Within r²SCAN, Hg<sub>2</sub>Cd<sub>3</sub>STe<sub>4</sub> (P1, #1) is found to have a cell volume V of 331.3 Å³, a number of formula units Z of 1 and a volume per atom of 33.13 Å³.

cubic double perovskite GaSr<sub>2</sub>SbO<sub>6</sub> was studied in r²SCAN, where its cell volume V equals 490.4 Å³ and its number of atoms in the cell equals 40.

Within HSE, Zn<sub>3</sub>Hg<sub>2</sub>MgTe<sub>6</sub> (P3m1, #156) is found to have a cell volume V of 382.7 Å³ and a number of formula units Z of 1.

Within r2SCAN+rVV10, BeHF (Cmcm, #63) is found to have a cell volume V (Z = 12) of 372.2 Å³.

Ca3WO6 (R-3c) was studied in r2SCAN+U, where its cell volume V (hexagonal axes) equals 817.8 Å³, its number of formula units Z equals 6 and its volume per atom equals 13.63 Å³.

V3Zn4 (P6/mmm) was studied in PET-MAD-S 1.6 (machine-learned potential), where its cell volume V (7 atoms) equals 98.35 Å³.

UCa<sub>2</sub>Rb<sub>3</sub>Se<sub>6</sub> (C2/m, #12) was studied in r2SCAN+rVV10, where its cell volume V equals 738.0 Å³ and its number of atoms in the cell equals 24.

Within HSE, Sc<sub>4</sub>SbTeS<sub>3</sub> (Cm, #8) is found to have a cell volume V of 409.3 Å³ and a number of formula units Z of 2.

Within LDA, AlCu<sub>2</sub>Sc<sub>3</sub> (P4/mmm, #123) is found to have a cell volume V of 99.94 Å³ and a number of formula units Z of 1.

Within r²SCAN, Al<sub>3</sub>Cu<sub>2</sub>Ba (Cmcm, #63) is found to have a cell volume V (Z = 4) of 457.4 Å³.

CuNaO (I4/mmm, #139) was studied in r²SCAN, where its cell volume V equals 357.1 Å³, its number of atoms in the cell equals 24 and its volume per atom equals 14.88 Å³.

ZrGe<sub>2</sub> (zirconium digermanide) (Cmcm, #63) was studied in BEEF-vdW, where its cell volume V (Z = 4) equals 223.3 Å³ and its volume per atom equals 18.61 Å³.

hexagonal close-packed germanium was studied in r²SCAN, where its cell volume V (2 atoms) equals 37.15 Å³ and its volume per atom equals 18.58 Å³.

Within SevenNet-l3i5 (machine-learned potential), Pb<sub>2</sub>AlTi<sub>5</sub> (I4/mcm, #140) is found to have a cell volume V (32 atoms) of 596.4 Å³.

CoThGe<sub>3</sub> (I4mm, #107) was studied in r²SCAN, where its cell volume V equals 181.8 Å³ and its number of atoms in the cell equals 10.

Within r²SCAN, SnAl<sub>4</sub>S<sub>7</sub> (Pc, #7) is found to have a cell volume V (Z = 2) of 559.9 Å³ and a volume per atom of 23.33 Å³.